According to PBE, GdGeKS4 (P21) has a volume of the conventional unit cell (14 atoms) of 374.1 Å³.

According to MEAM (force field), B2 MnNi (Pm-3m) has a volume of the conventional unit cell of 23.36 Å³ and a number of formula units Z of 1.

At the r2SCAN level, trigonal tellurium shows a volume of the conventional unit cell of 107.9 Å³, a number of atoms in the cell of 3 and a volume per atom of 35.98 Å³.

According to r2SCAN, Ni3P2W (P21/m) has a volume of the conventional unit cell of 140.8 Å³ and a number of formula units Z of 2.

According to rev-vdW-DF2, InSe2Y (R-3m) has a volume of the conventional unit cell (hexagonal axes) of 338.3 Å³ and a number of formula units Z of 3.

At the PET-MAD-S 1.6 (machine-learned potential) level, S2SeTeZn4 (P3m1) shows a volume of the conventional unit cell of 360.4 Å³, a number of formula units Z of 2 and a volume per atom of 22.52 Å³.

According to r2SCAN, AsAuCs2 (Cmcm) has a volume of the conventional unit cell of 591.7 Å³, a number of atoms in the cell of 16 and a volume per atom of 36.98 Å³.

According to PBE, AsPb (P-6m2) has a volume of the conventional unit cell (2 atoms) of 51.78 Å³ and a volume per atom of 25.89 Å³.

At the r2SCAN level, AsCo4Fe2Zn (P4/mmm) shows a volume of the conventional unit cell of 91.60 Å³ and a number of atoms in the cell of 8.

At the r2SCAN-L level, BiHf2SbTi2 (I4mm) shows a volume of the conventional unit cell (12 atoms) of 249.3 Å³.

According to BEEF-vdW, CsCl-type AuTm (Pm-3m) has a volume of the conventional unit cell of 45.56 Å³, a number of atoms in the cell of 2 and a volume per atom of 22.78 Å³.

At the BEEF-vdW level, CdP4SeTl4 (R3m) shows a volume of the conventional unit cell (hexagonal axes, Z = 3) of 887.2 Å³ and a volume per atom of 29.57 Å³.

At the optB86b-vdW level, NaNCS (R3m) shows a volume of the conventional unit cell (hexagonal axes, Z = 3) of 231.2 Å³.

At the r2SCAN+U level, CoCu8O24Ta6Zn (R3) shows a volume of the conventional unit cell (hexagonal axes) of 1302 Å³, a number of atoms in the cell of 120 and a volume per atom of 10.85 Å³.

At the HISS level, B19 AuTi (remark: doubtful) shows a volume of the conventional unit cell of 67.77 Å³ and a number of formula units Z of 2.

At the r2SCAN level, AuGaPdZn (F-43m) shows a volume of the conventional unit cell (Z = 4) of 241.0 Å³.

At the MACE-MPA-0+D3(BJ) (machine-learned potential) level, Na3LiC4 (Pmm2) shows a volume of the conventional unit cell of 127.2 Å³ and a number of formula units Z of 1.

According to r2SCAN, KTe2Y (R-3m) has a volume of the conventional unit cell (hexagonal axes, 12 atoms) of 428.4 Å³.

At the MACE-MPA-0+D3(BJ) (machine-learned potential) level, BrClCsLiO8 (R3m) shows a volume of the conventional unit cell (hexagonal axes) of 615.2 Å³ and a number of atoms in the cell of 36.

At the PBEsol level, Ni7Au (Fm-3m) shows a volume of the conventional unit cell (32 atoms) of 361.1 Å³ and a volume per atom of 11.28 Å³.

According to PBE, AuLuS2 (R-3m) has a volume of the conventional unit cell (hexagonal axes, 12 atoms) of 308.8 Å³ and a volume per atom of 25.73 Å³.

According to MACE-MPA-0 (machine-learned potential), CrB4 (Immm) has a volume of the conventional unit cell of 75.25 Å³ and a number of formula units Z of 2.

At the PBEsol level, aluminium arsenide shows a volume of the conventional unit cell (Z = 4) of 183.2 Å³.

According to optB88-vdW, orthorhombic silicon(IV) sulfide (Ibam) has a volume of the conventional unit cell of 292.0 Å³ and a number of formula units Z of 4.

At the PET-MAD-S 1.6 (machine-learned potential) level, MgPtSe2 (C2/m) shows a volume of the conventional unit cell of 168.3 Å³ and a number of formula units Z of 2.

At the r2SCAN+D4 level, mercuric bromoiodide (Pca21) shows a volume of the conventional unit cell (12 atoms) of 440.0 Å³.

According to r2SCAN, As2BNi3Pd3 (P-62m) has a volume of the conventional unit cell (Z = 1) of 113.0 Å³.

At the r2SCAN level, GaInMgN4Sn (Pm) shows a volume of the conventional unit cell of 109.1 Å³, a number of atoms in the cell of 8 and a volume per atom of 13.64 Å³.

At the PBE level, Ag2F5Na3 (Immm) shows a volume of the conventional unit cell of 286.2 Å³, a number of formula units Z of 2 and a volume per atom of 14.31 Å³.

At the PBE level, orthorhombic platinum monogermanide shows a volume of the conventional unit cell (8 atoms) of 134.7 Å³.

At the r2SCAN level, Fe3IrN (Pm-3m) (remark: doubtful) shows a volume of the conventional unit cell of 56.70 Å³ and a number of atoms in the cell of 5.

At the GFN1-xTB (tight binding) level, CoNi2Si6 (Immm) shows a volume of the conventional unit cell (Z = 2) of 259.0 Å³ and a volume per atom of 14.39 Å³.